Calculated properties

| formula | symmetry | theory | elastic constant (C11) [GPa] | elastic constant (C12) [GPa] | elastic constant (C13) [GPa] | elastic constant (C33) [GPa] | elastic constant (C44) [GPa] |
|---|---|---|---|---|---|---|---|
| Cu2Cd Laves phase | P63/mmc | r2SCAN | 165 | 97.9 | 86.6 | 187 | 28.0 |